Y6SiTe3S2 (C2/m, monoclinic) by DFT-r2SCAN => electronic DOS in a window of about ±0.4 eV centered on the Fermi energy 0.363 states/eV per atom
Cr(SeO3)F (P-1, triclinic) by r2SCAN+U => electron DOS effective mass 2.9 m₀, effective density of states at the conduction band edge at 300 K 1.2e+20 cm^-3, spacing of the two lowest conduction bands in the spin channel of the CBM 0.04 eV, effective hole mass 6.0 m₀, DOS effective mass m*_DOS (holes) 8.6 m₀, effective valence band density of states (300 K) 6.3e+20 cm^-3